DFT results

MgPd(110)/Cu3Al(100) interface by r2SCAN+rVV10 → interface separation energy 2.83 J m-2, closest atomic contact across the interface 2.53 angstrom, junction contact potential -0.678 eV
BAs(100)/Ba2SnO4(001) interface by r2SCAN+rVV10 → interface separation energy 1.25 J m-2, closest atomic contact across the interface 1.37 angstrom, interface dipole barrier 3.96 eV
NbRuSb(100)/BaHCl(001) interface by r2SCAN+rVV10 → interface separation energy 1.01 J m-2, closest atomic contact across the interface 2.69 angstrom, interface dipole barrier 0.882 eV
P-3m1 CaMg2N2(10-11) on R-3m RbHoSe2(10-11), fit 3 by r2SCAN+rVV10 → interface separation energy 0.369 J m-2, closest atomic contact across the interface 3.02 angstrom, interface dipole barrier 0.741 eV
monoclinic MoO2(10-1)/MgPd(110) interface by r2SCAN+rVV10 → interface separation energy 1.44 J m-2, closest atomic contact across the interface 1.94 angstrom, junction contact potential 0.532 eV
CuInS2(110)/Sb2S3(100) interface by r2SCAN+rVV10 → interface separation energy 0.36 J m-2, closest atomic contact across the interface 2.91 angstrom, interface dipole barrier 0.65 eV
TiO2(100) (P42/mnm)/Bi2Te3(0001) interface by r2SCAN+rVV10 → interface separation energy 0.212 J m-2, closest atomic contact across the interface 3.11 angstrom, interface dipole barrier 0.152 eV
CoSi(100)/MgO(100) interface by r2SCAN+rVV10 (remark: this method failed a lab check: work of separation) → interface separation energy 0.777 J m-2
HoHg(111)/Cu(111) interface by r2SCAN+rVV10 → interface separation energy 2.65 J m-2, closest atomic contact across the interface 2.62 angstrom, junction contact potential -0.815 eV
hexagonal YSi2(10-10)/ScAl3(100) interface by r2SCAN+rVV10 → interface separation energy 2.74 J m-2, closest atomic contact across the interface 2.61 angstrom, junction contact potential 0.87 eV
Fm-3m YB12(111) on Fm-3m Cu(111), fit 3 by r2SCAN+rVV10 → interface separation energy 4.09 J m-2, closest atomic contact across the interface 2.05 angstrom, junction contact potential 1.10 eV
Zr(0001)/BiInO3(100) interface by r2SCAN+rVV10 (remark: this method failed a lab check: work of separation) → interface separation energy 4.40 J m-2
α-W(100)/Sr4P2O(001) interface by r2SCAN+rVV10 (remark: this method failed a lab check: work of separation) → interface separation energy 1.62 J m-2
Nb4N5(100)/Zn2V2O7(111) interface by r2SCAN+rVV10 (remark: this method failed a lab check: work of separation) → interface separation energy 2.11 J m-2
cubic La(110)/TiN(100) interface, fit 2 by r2SCAN+rVV10 → interface separation energy 1.76 J m-2, closest atomic contact across the interface 2.50 angstrom, junction contact potential 0.0486 eV
Co2Si(001)/LaN(100) interface by r2SCAN+rVV10 (remark: this method failed a lab check: work of separation) → interface separation energy 2.70 J m-2
P-62m TaN(10-11) on Pnma Ba3GeO(010) by r2SCAN+rVV10 (remark: this method failed a lab check: work of separation) → interface separation energy 1.59 J m-2
corundum-structured Al2O3(0001) covered by Pt3Sn(111) by r2SCAN+rVV10 (remark: this method failed a lab check: a work of adhesion's change between two substrates) → work of interfacial separation per unit area 1.21 J m-2, effective work of adhesion min(W_sep, 2γ_metal) 1.21 J m-2, contact angle θ 107 deg
AlP(110)/TiO2(112) (I41/amd) interface, fit 2 by r2SCAN+rVV10 → interface separation energy 1.05 J m-2, closest atomic contact across the interface 1.69 angstrom, interface dipole barrier -0.335 eV
W2C(010)/Zr(10-10) interface by r2SCAN+rVV10 → interface separation energy 5.41 J m-2, closest atomic contact across the interface 2.14 angstrom, junction contact potential 0.882 eV
P63/mmc Ta2GaC(0001) on P63/mmc WS2(0001) by r2SCAN+rVV10 (remark: this method failed a lab check: work of separation) → interface separation energy 2.17 J m-2
Ti-terminated Ti2GaC(0001) covered by Ag(111) by r2SCAN+rVV10 → work of interfacial separation per unit area 3.27 J m-2, effective work of adhesion min(W_sep, 2γ_metal) 2.48 J m-2, contact angle θ 0 deg, interlayer distance at the interface 2.42 angstrom
ZrN(100)/CoSi2(111) interface by r2SCAN+rVV10 → interface separation energy 2.44 J m-2, closest atomic contact across the interface 1.95 angstrom, junction contact potential -3.00 eV
V(100)/Sr4As2O(001) interface by r2SCAN+rVV10 (remark: this method failed a lab check: work of separation) → interface separation energy 1.23 J m-2